DFT results

| Formula | Space group | Functional | Remark | Result |
|---|---|---|---|---|
| La2CrRu3P4 | P-4m2 | PBEsol | - | unit cell volume (Z = 1) 164.9 Å³; volume per atom 16.49 Å³ |
| LaIr2Al3 | P6/mmm | r2SCAN | - | volume of the conventional unit cell 108.4 Å³; number of atoms in the cell 6; volume per atom 18.07 Å³ |
| Y2Cu2Si3 | Cmcm | r2SCAN | - | unit cell volume (28 atoms) 491.4 Å³ |
| IrRuO3 | Pm-3m | PBEsol | doubtful | unit cell volume 55.29 Å³; number of atoms in the cell 5; volume per atom 11.06 Å³ |
| VNICl3 | P-1 | r²SCAN+D4 | - | volume of the conventional unit cell 315.8 Å³; number of formula units Z 2 |
| As2OS2 | C2/m | MACE-MPA-0+D3(BJ) (machine-learned potential) | - | cell volume V (Z = 4) 379.4 Å³ |
| Ni2Si3 | P6_3/mmc | LDA | - | unit-cell volume (Z = 2) 124.9 Å³; volume per atom 12.49 Å³ |
| Fe2Ni | Immm | r2SCAN | doubtful: it relaxed to a cell whose proportions differ from the given one's by over 8% | volume of the unit cell 69.29 Å³; number of atoms in the cell 6 |
| Ba2HgAsSb | P2_1/m | PET-OMat-S (machine-learned potential) | - | conventional cell volume 379.2 Å³; number of atoms in the cell 10 |
| HfZr2O | Pnna | r2SCAN | - | conventional cell volume 284.8 Å³; number of formula units Z 4 |
| Nb2Mo5Co | Pmmm | HSE06 | - | cell volume V 124.2 Å³; number of formula units Z 1 |
| hydrogen iodide | Pnma | rev-vdW-DF2 | - | cell volume V (Z = 4) 221.4 Å³ |
| AgPbCl3 | Pm | SevenNet-0 (machine-learned potential) | - | unit cell volume 170.0 Å³; number of atoms in the cell 5 |
| L12 Ni3Sn | Pm-3m | AM05 | - | unit-cell volume (Z = 1) 49.54 Å³ |
| LiBF4 | Cmcm | PBE | - | unit-cell volume (Z = 4) 266.9 Å³ |
| TaMo | Cmmm | rev-vdW-DF2 | - | conventional cell volume 66.84 Å³; number of atoms in the cell 4; volume per atom 16.71 Å³ |
| BaMgPd2Zn | I-4m2 | PET-MAD-S 1.6 (machine-learned potential) | - | volume of the unit cell (Z = 2) 219.4 Å³ |
| BaCo2Cu | Cm | r2SCAN | - | unit-cell volume (Z = 2) 162.8 Å³; volume per atom 20.35 Å³ |
| Nb6MoW3 | Amm2 | SG4 | - | volume of the conventional unit cell (20 atoms) 333.0 Å³ |
| CsRbLi2Br2Cl2 | Amm2 | r2SCAN | - | unit cell volume 494.2 Å³; number of formula units Z 2 |
| CsAgMnF7 | P2_1/m | r²SCAN+U | - | cell volume V (20 atoms) 320.8 Å³ |
| ZrGeTe | P4/nmm | optB86b-vdW | - | unit cell volume (Z = 2) 129.8 Å³; volume per atom 21.64 Å³ |
| Na3Ba3Sb2Bi | P-62m | SCAN+rVV10 | - | volume of the unit cell 317.9 Å³; number of atoms in the cell 9 |
| Zr2CuPdAl2 | C2/m | SevenNet-0 (machine-learned potential) | - | volume of the unit cell (12 atoms) 203.3 Å³ |
| chromium(II) oxide | C2 | r²SCAN+U | - | cell volume V 130.4 Å³; number of formula units Z 6; volume per atom 10.87 Å³ |
| fluorite-type cobalt disilicide | Fm-3m | GFN1-xTB (tight binding) | - | cell volume (Z = 4) 164.2 Å³ |
| Na2ErCl4F | Immm | r2SCAN | - | unit cell volume (16 atoms) 443.8 Å³ |
| VGeP | I4mm | HSEsol | - | cell volume V (6 atoms) 76.53 Å³; volume per atom 12.76 Å³ |
| ZrSiO | P4/nmm | PBEsol | - | unit cell volume (6 atoms) 78.00 Å³ |
| TaAt4 | C2/m | r²SCAN+rVV10 | - | volume of the unit cell (20 atoms) 779.0 Å³ |
| Mg4HfGeO8 | F-43m | BLYP | - | unit-cell volume 637.8 Å³; number of atoms in the cell 56; volume per atom 11.39 Å³ |
| Nb3VO10 | P-4 | r2SCAN | - | unit cell volume (14 atoms) 189.7 Å³ |